Calculated properties

We ran r2SCAN+U on FeAsO$_4$ (ferric arsenate) [Imma] and found that its theoretical density is 4.04 g/cm³ and its energy above the convex hull of competing phases is 13 meV/atom. In experiments on FeAsO4 (monoclinic, P21/c), the density is 4.32 g/cm³ (single crystal, specific gravity).

When holes in cubic double perovskite Sr$_2$MgTeO$_6$ is calculated with HSE06 + SOC, the Seebeck coefficient (1e+18 cm⁻³ doping, 600 K) is 797 μV K⁻¹, the Seebeck coefficient (1e+19 cm⁻³ doping, 600 K) is 599 μV K⁻¹, the Seebeck coefficient (1e+20 cm⁻³ doping, 600 K) is 401 μV K⁻¹ and the Seebeck coefficient (1e+21 cm⁻³ doping, 600 K) is 208 μV K⁻¹.

When C9H8BrNO [P-1] is calculated with HSE06+D3(BJ) (remark: doubtful: it includes the strain energy of another functional's geometry), the ΔE$_f$ is -0.08 eV per atom.

When Sc$_2$Mn$_2$Ga$_2$C [C2/m] (-1.6% biaxial strain in the (001) plane) is calculated with DFT-r2SCAN, the cell length a is 10.24 Å, the length of lattice vector b is 3.258 Å, the cell length c is 7.025 Å, the theoretical density is 5.896 g/cm³, the average distance from each atom to its closest neighbor is 2.134 Å and the shortest Mn–neighbor distance in the first coordination shell is 1.818 Å.

When NiRhZnAl [F$\bar{4}$3m] is calculated with DFT-r2SCAN, the real part of the relative permittivity at 633 nm is -3.0 and the optical dielectric constant (imaginary part, 633 nm) is 15.

When SrNi2(PO4)2 [P-1] is calculated with r2SCAN+U, the √⟨u_a²⟩ of Sr at 298 K is 0.101 Å, the r.m.s. amplitude of vibration of strontium parallel to the b axis at 298 K is 0.087 Å, the root mean square atomic displacement (Sr, ∥ c, 298 K) is 0.082 Å, the √⟨u_a²⟩ of Ni at 298 K is 0.071 Å, the r.m.s. amplitude of vibration of nickel parallel to the b axis at 298 K is 0.097 Å and the root mean square atomic displacement (Ni, ∥ c, 298 K) is 0.084 Å.

When Ba$_2$EuCl$_7$ [P2$_1$/c] is calculated with r2SCAN+rVV10, the shear modulus is 14.8 GPa, the elastic modulus is 38.8 GPa, the Poisson coefficient is 0.31, the theoretical density is 4.02 g/cm³, the hydrostatic bulk modulus is 32.7 GPa and the universal elastic anisotropy index is 0.34.

When RhCoAl2 [Fm-3m] is calculated with RPA@r2SCAN, the ΔE$_f$ is -0.78 eV per atom.